Calculated properties

Formula; Space group; Functional; Result
FeLa2; Pnma; r²SCAN; "plasma frequency 2.04 eV; rms Fermi velocity 2.38 ×10⁵ m/s; resistivity times mean free path 29.8 ×10⁻¹⁶ Ω m²; lowest plasma frequency 1.77 eV; highest plasma frequency 2.24 eV; resistivity times mean free path along best axis 26.2 ×10⁻¹⁶ Ω m²"
In4IrMg; I4/mcm; r²SCAN; "plasma frequency 3.90 eV; rms Fermi velocity 5.53 ×10⁵ m/s; resistivity times mean free path 19.4 ×10⁻¹⁶ Ω m²; lowest plasma frequency 3.69 eV; highest plasma frequency 4.29 eV; resistivity times mean free path along best axis 16.8 ×10⁻¹⁶ Ω m²"
Rh5Zn; Cmmm; r²SCAN; "plasma frequency 4.79 eV; rms Fermi velocity 3.12 ×10⁵ m/s; resistivity times mean free path 7.45 ×10⁻¹⁶ Ω m²; lowest plasma frequency 3.84 eV; highest plasma frequency 5.35 eV; resistivity times mean free path along best axis 5.88 ×10⁻¹⁶ Ω m²"
GaVFe2; Fm-3m; r²SCAN; "plasma frequency 3.12 eV; rms Fermi velocity 3.63 ×10⁵ m/s; resistivity times mean free path 19.4 ×10⁻¹⁶ Ω m²"
CaK8Po6; I-42m; r²SCAN+rVV10; "plasma frequency 1.99 eV; rms Fermi velocity 3.60 ×10⁵ m/s; resistivity times mean free path 126 ×10⁻¹⁶ Ω m²; lowest plasma frequency 0.23 eV; highest plasma frequency 3.42 eV; resistivity times mean free path along best axis 50.0 ×10⁻¹⁶ Ω m²"
Sc4RuRh2; R-3m; r²SCAN; "plasma frequency 2.67 eV; rms Fermi velocity 3.03 ×10⁵ m/s; resistivity times mean free path 22.4 ×10⁻¹⁶ Ω m²; lowest plasma frequency 2.62 eV; highest plasma frequency 2.78 eV; resistivity times mean free path along best axis 20.8 ×10⁻¹⁶ Ω m²"
AlNi14Fe; Amm2; r²SCAN; "plasma frequency 4.98 eV; rms Fermi velocity 3.11 ×10⁵ m/s; resistivity times mean free path 8.86 ×10⁻¹⁶ Ω m²; lowest plasma frequency 4.55 eV; highest plasma frequency 5.28 eV; resistivity times mean free path along best axis 7.12 ×10⁻¹⁶ Ω m²"
AmAg3S3; R-3; r²SCAN; "plasma frequency 1.07 eV; rms Fermi velocity 1.45 ×10⁵ m/s; resistivity times mean free path 68.2 ×10⁻¹⁶ Ω m²; lowest plasma frequency 0.97 eV; highest plasma frequency 1.23 eV; resistivity times mean free path along best axis 52.6 ×10⁻¹⁶ Ω m²"
ZrRh4Zn2In; P4/mmm; r²SCAN; "plasma frequency 3.65 eV; rms Fermi velocity 6.20 ×10⁵ m/s; resistivity times mean free path 25.5 ×10⁻¹⁶ Ω m²; lowest plasma frequency 3.57 eV; highest plasma frequency 3.82 eV; resistivity times mean free path along best axis 23.1 ×10⁻¹⁶ Ω m²"
YSc2Au4Si4; Immm; r²SCAN; "plasma frequency 2.74 eV; rms Fermi velocity 4.94 ×10⁵ m/s; resistivity times mean free path 35.6 ×10⁻¹⁶ Ω m²; lowest plasma frequency 1.93 eV; highest plasma frequency 3.65 eV; resistivity times mean free path along best axis 22.6 ×10⁻¹⁶ Ω m²"
PdCa3Sr; Amm2; r²SCAN; "plasma frequency 2.77 eV; rms Fermi velocity 3.99 ×10⁵ m/s; resistivity times mean free path 27.1 ×10⁻¹⁶ Ω m²; lowest plasma frequency 2.49 eV; highest plasma frequency 3.04 eV; resistivity times mean free path along best axis 23.6 ×10⁻¹⁶ Ω m²"
Ca6As3O2; I4/mmm; r²SCAN; "plasma frequency 1.87 eV; rms Fermi velocity 2.65 ×10⁵ m/s; resistivity times mean free path 38.9 ×10⁻¹⁶ Ω m²; lowest plasma frequency 1.44 eV; highest plasma frequency 2.05 eV; resistivity times mean free path along best axis 33.0 ×10⁻¹⁶ Ω m²"
PdIrRhFe; P4mm; r²SCAN; "plasma frequency 3.83 eV; rms Fermi velocity 2.70 ×10⁵ m/s; resistivity times mean free path 10.1 ×10⁻¹⁶ Ω m²; lowest plasma frequency 2.39 eV; highest plasma frequency 4.37 eV; resistivity times mean free path along best axis 7.91 ×10⁻¹⁶ Ω m²"
La2Ag3AuGa4; P-4m2; r²SCAN; "plasma frequency 4.92 eV; rms Fermi velocity 5.75 ×10⁵ m/s; resistivity times mean free path 12.7 ×10⁻¹⁶ Ω m²; lowest plasma frequency 4.12 eV; highest plasma frequency 5.27 eV; resistivity times mean free path along best axis 11.0 ×10⁻¹⁶ Ω m²"
PdTlTeO6; P-31c; r²SCAN; "plasma frequency 2.02 eV; rms Fermi velocity 2.27 ×10⁵ m/s; resistivity times mean free path 30.2 ×10⁻¹⁶ Ω m²; lowest plasma frequency 1.88 eV; highest plasma frequency 2.09 eV; resistivity times mean free path along best axis 28.1 ×10⁻¹⁶ Ω m²"
SrLa4In5; P4/mmm; r²SCAN; "plasma frequency 3.15 eV; rms Fermi velocity 5.00 ×10⁵ m/s; resistivity times mean free path 29.6 ×10⁻¹⁶ Ω m²; lowest plasma frequency 2.58 eV; highest plasma frequency 3.40 eV; resistivity times mean free path along best axis 24.0 ×10⁻¹⁶ Ω m²"
Pt3Zr5; P6_3/mcm; r²SCAN; "plasma frequency 2.51 eV; rms Fermi velocity 2.13 ×10⁵ m/s; resistivity times mean free path 19.2 ×10⁻¹⁶ Ω m²; lowest plasma frequency 1.79 eV; highest plasma frequency 3.54 eV; resistivity times mean free path along best axis 11.1 ×10⁻¹⁶ Ω m²"
VPt8Zn2; C2/m; r²SCAN; "plasma frequency 2.27 eV; rms Fermi velocity 1.84 ×10⁵ m/s; resistivity times mean free path 20.5 ×10⁻¹⁶ Ω m²; lowest plasma frequency 2.20 eV; highest plasma frequency 2.39 eV; resistivity times mean free path along best axis 19.1 ×10⁻¹⁶ Ω m²"
Zn3Ni2Ca4; C2/m; r²SCAN; "plasma frequency 3.38 eV; rms Fermi velocity 4.41 ×10⁵ m/s; resistivity times mean free path 20.6 ×10⁻¹⁶ Ω m²; lowest plasma frequency 2.77 eV; highest plasma frequency 3.83 eV; resistivity times mean free path along best axis 17.5 ×10⁻¹⁶ Ω m²"
Ga9Ir2Mg3; Immm; r²SCAN; "plasma frequency 4.62 eV; rms Fermi velocity 7.78 ×10⁵ m/s; resistivity times mean free path 18.9 ×10⁻¹⁶ Ω m²; lowest plasma frequency 3.14 eV; highest plasma frequency 6.42 eV; resistivity times mean free path along best axis 10.1 ×10⁻¹⁶ Ω m²"
ZnNi2Fe; Cmmm; r²SCAN; "plasma frequency 6.05 eV; rms Fermi velocity 6.00 ×10⁵ m/s; resistivity times mean free path 9.96 ×10⁻¹⁶ Ω m²; lowest plasma frequency 5.71 eV; highest plasma frequency 6.58 eV; resistivity times mean free path along best axis 8.32 ×10⁻¹⁶ Ω m²"
IrAl5; I4/mcm; r²SCAN; "plasma frequency 2.46 eV; rms Fermi velocity 3.89 ×10⁵ m/s; resistivity times mean free path 34.3 ×10⁻¹⁶ Ω m²; lowest plasma frequency 2.20 eV; highest plasma frequency 2.59 eV; resistivity times mean free path along best axis 31.9 ×10⁻¹⁶ Ω m²"
Ir3Co; Pm-3m; r²SCAN; "plasma frequency 5.25 eV; rms Fermi velocity 3.96 ×10⁵ m/s; resistivity times mean free path 7.67 ×10⁻¹⁶ Ω m²"
In4MgCa2Ba; R-3m; r²SCAN; "plasma frequency 2.45 eV; rms Fermi velocity 4.65 ×10⁵ m/s; resistivity times mean free path 41.7 ×10⁻¹⁶ Ω m²; lowest plasma frequency 1.91 eV; highest plasma frequency 2.67 eV; resistivity times mean free path along best axis 36.3 ×10⁻¹⁶ Ω m²"